{"compound": "ZnMnO3", "space_group": "R-3", "method": "r2SCAN meta-GGA", "theoretical E_g^dir [eV]": 2.19}
{"compound": "MgP4", "space_group": "P21/c, monoclinic", "method": "r2SCANh", "theoretical E_g^dir [eV]": 1.38, "density ρ [g/cm3]": 2.51, "energy above the lowest-energy combination of other phases [meV per atom]": -113, "expt.": "density = 2.56 g/cm³ (CdP4 type, powder, directly measured density)"}
{"compound": "Dy4N2Se3", "space_group": "C2/m, monoclinic", "method": "HSE06 hybrid DFT", "remark": "4f levels left out", "theoretical E_g^dir [eV]": 2.29}
{"compound": "Cs2SnSbAs", "space_group": "C2/m, monoclinic", "method": "HSE06 hybrid DFT", "theoretical E_g^dir [eV]": 1.58}